DFT results

- O3Sr2Zn (Pnma, No. 62), vanadium incorporated on the zinc sublattice: r2SCAN with HSE06 band edges emission FWHM at 300 K for electron capture in charge state +3 0.73 eV